Q: What does HSE06 give for BiLuO4 (space group P2/c) (remark: doubtful)?
A: The V/N is 12.6 Å³/atom.

Task: estimate the r2SCAN result for La2PtO4 (space group Cmce).
Answer: La 5d PDOS per atom integrated over occupied states 1.2, La 5d-band center vs. VBM (occupied states) -2.86 eV, La 4f PDOS per atom integrated over occupied states 0.2, La 4f-band center vs. VBM (occupied states) -1.92 eV, Pt 5d PDOS per atom integrated over occupied states 8.3 and Pt 5d-band center vs. VBM (occupied states) -2.53 eV

Q: What does PBEsol give for PbSn3O8 (space group Pm) (-1% biaxial strain parallel to (001))?
A: The energy at which optical absorption first reaches 10 per micrometre is 2.463 eV, the reflectance at 589 nm is 19.42 %, the 589 nm refractive index is 2.525, the 589 nm extinction coefficient is 0.328, the 193 nm refractive index is 2.225 and the 193 nm extinction coefficient is 0.536.

Task: estimate the r2SCAN+rVV10 result for MgBeS2 (space group Pna21).
Answer: E_form -1.40 eV atom⁻¹

Q: What does r2SCAN give for Ni3Ga2Al (space group P4/mmm)?
A: The g(E_F) is 0.41 per eV per atom.

Task: estimate the r2SCAN result for Pd12Fe3Mn (space group P4/mmm).
Answer: Fermi-level DOS projected onto Mn 3d orbitals (per eV per Mn atom) 0.11, Fermi-level DOS projected onto Fe 3d orbitals (per eV per Fe atom) 0.31 and Fermi-level DOS projected onto Pd 4d orbitals (per eV per Pd atom) 0.56

Task: estimate the HSE06 result for Li3Pa2TiSe6 (space group C2/m).
Answer: calculated bandgap energy 0.00 eV

Task: estimate the r2SCAN result for Pt2Sr5 (space group C2/c).
Answer: Pt 5d PDOS per atom integrated over occupied states 9.6 and barycentre of the filled part of the Pt 5d band referenced to the Fermi energy -2.87 eV

Task: estimate the r2SCAN result for baddeleyite-type NbON(100) (top layer O, then Nb).
Answer: Δz of surface O (positive away from the slab center) -0.05 Å

Q: What does HSE06 give for SnPt2U2 (space group P4/mbm)?
A: The V/N is 22.4 Å³/atom.

Task: estimate the r2SCAN+rVV10 result for Cs2YP2S7 (space group C2).
Answer: electron effective mass m* 1.10 m_e

Task: estimate the r2SCAN result for AlSi2C2N (space group R3m) (temperature: 300).
Answer: LTC in the direction of easiest heat flow at 300 K from the phonon Boltzmann equation at the r2SCAN level 312.36 W/mK, isotopically pure average lattice thermal conductivity at 300 K (r2SCAN, BTE) 294.32 W/mK, four-phonon contribution to the total scattering rate of heat-carrying phonons at 300 K (BTE, r2SCAN) 1.4 %, phonon mean free path at which the normalized cumulative κ_L reaches 0.5 (BTE with r2SCAN, T = 300 K) 433.3 nm, aa component of the lattice thermal conductivity tensor at 300 K (BTE with r2SCAN force constants) 312.36 W/mK and κ_L along b at 300 K (r2SCAN, phonon BTE) 312.36 W/mK

Task: estimate the r2SCAN result for AgMg2Ge (space group P4/mmm).
Answer: resistivity × MFP, worst axis 13.5 ×10⁻¹⁶ Ω m²

Q: What does r2SCAN+rVV10 give for TlSeS2 (space group P1)?
A: The m_e* (2° from [10−1]) is 0.34 m_e, the m_e* (21° from [011]) is 0.70 m_e and the m_e* (14° from [1−11]) is 1.4 m_e.

Q: What does r2SCAN+rVV10 and r2SCAN give for SnAg2BaTeSe3 (space group P1)?
A: The maximum thickness-shear electromechanical coupling coefficient k² is 4.4 %, the maximum effective transverse piezoelectric coefficient e_31,f is 0.46 C m⁻² and the maximum harvesting FOM (e_31,f)²/(ε_0ε_r) is 1.8 GPa.

Q: What does r2SCAN+U+rVV10 give for TiRb2CsCl6 (space group Pmmn)?
A: The E_above_hull is 45 meV per atom and the ρ_calc is 2.64 g cm⁻³.